{"formula": "rock-salt BaTe", "sg": "Fm-3m", "xc": "HSEsol", "volume of the conventional unit cell (Z = 4) [Å³]": 338.0}
{"formula": "AuSi7(P2O7)8", "sg": "P-1", "xc": "hybrid DFT (HSE06)", "unit cell volume (Z = 1) [Å³]": 946.4}
{"formula": "BaZrTi2O7", "sg": "Imma", "xc": "DFT-PBEsol", "cell volume [Å³]": 535.4, "number of formula units Z": 4}
{"formula": "L21 TiNi2Ga", "xc": "DFT-PBEsol", "volume of the conventional unit cell (16 atoms) [Å³]": 196.1}
{"formula": "NaBiCl4", "sg": "P21/c", "xc": "DFT (r2SCAN)", "unit cell volume (Z = 2) [Å³]": 343.9, "volume per atom [Å³]": 28.66}
{"formula": "tetragonal BaTiO3", "xc": "DFT-PBE", "unit-cell volume (Z = 1) [Å³]": 67.20}
{"formula": "Zn2SCl2", "sg": "P-3m1", "xc": "rVV10", "unit-cell volume [Å³]": 99.01, "number of formula units Z": 1}
{"formula": "Na2Ga5Ge3", "sg": "P-4m2", "xc": "DFT (r2SCAN)", "conventional cell volume [Å³]": 204.6, "number of atoms in the cell": 10}
{"formula": "GeO2", "sg": "C2/c", "xc": "optB88-vdW", "unit-cell volume [Å³]": 359.0, "number of atoms in the cell": 24}
{"formula": "TlAg5Se3", "sg": "P4/mbm", "xc": "r2SCAN+rVV10", "unit cell volume (18 atoms) [Å³]": 385.9}
{"formula": "Pd3InC", "sg": "Pm-3m", "xc": "SevenNet-l3i5 (machine-learned potential)", "unit cell volume [Å³]": 75.14, "number of atoms in the cell": 5}
{"formula": "KMn4O8", "sg": "C2/m", "xc": "hybrid DFT (HSE06)", "unit-cell volume (26 atoms) [Å³]": 376.0}
{"formula": "YRh3", "sg": "P63/mmc", "xc": "DFT (r2SCAN)", "unit-cell volume (Z = 6) [Å³]": 410.4, "volume per atom [Å³]": 17.10}
{"formula": "HfTiNS", "sg": "P-3m1", "xc": "DFT-PBEsol", "unit cell volume [Å³]": 103.6, "number of atoms in the cell": 8, "volume per atom [Å³]": 12.95}
{"formula": "KAgH2", "sg": "I-42d", "xc": "hybrid DFT (HSE06)", "unit cell volume [Å³]": 261.8, "number of formula units Z": 4}
{"formula": "Cu2HgSiSe2S2", "sg": "C2", "xc": "DFT (r2SCAN)", "volume of the unit cell [Å³]": 332.6, "number of formula units Z": 2}
{"formula": "TiV2Pt", "sg": "Ama2", "xc": "DFT (r2SCAN)", "volume of the conventional unit cell [Å³]": 230.2, "number of formula units Z": 4}
{"formula": "TiSeHI", "sg": "Cm", "xc": "r2SCAN+D3(BJ)", "unit cell volume [Å³]": 147.7, "number of formula units Z": 2, "volume per atom [Å³]": 18.46}
{"formula": "MnCu6Ga2", "sg": "C2/m", "xc": "DFT (r2SCAN)", "cell volume [Å³]": 234.9, "number of atoms in the cell": 18}
{"formula": "cubic Na3Bi", "xc": "r2SCAN+rVV10", "unit-cell volume (Z = 4) [Å³]": 432.8}
{"formula": "VNi2B4", "sg": "Immm", "xc": "DFT (r2SCAN)", "volume of the conventional unit cell [Å³]": 110.2, "number of atoms in the cell": 14}
{"formula": "HfZr3Ga2", "sg": "Fmm2", "xc": "PET-OMAD-S (machine-learned potential)", "unit cell volume [Å³]": 469.5, "number of formula units Z": 4}
{"formula": "Ti3MoAl8", "sg": "Amm2", "xc": "DFT-PBEsol", "volume of the conventional unit cell [Å³]": 369.3, "number of atoms in the cell": 24}
{"formula": "BaMgAu2Ga", "sg": "I-4m2", "xc": "MS-PBEl", "unit cell volume [Å³]": 240.7, "number of formula units Z": 2}